| formula | symmetry | theory | result |
|---|---|---|---|
| Ag$_2$MgZrSeS$_3$ | Pm, no. 6 | DFT (PBEsol) | D$_{calc}$ 5.012 g/cc; avg. NN distance r$_{NN}$ 2.457 angstrom; a-axis length 6.595 angstrom; b 3.737 angstrom; lattice parameter c 6.808 angstrom; interaxial angle β in the conventional cell 90.07 deg |
| BaSrGaGeN | P21/m | r2SCAN+rVV10 | first moment of the normalized phonon density of states 175 cm^-1; equivalent Debye temperature for the first phonon frequency moment 335 K; widest gap in the phonon density of states 253 cm^-1; E$_{ZPE}$ 32.5 meV per atom; specific heat c$_v$ at 298 K 0.302 J/(g K) |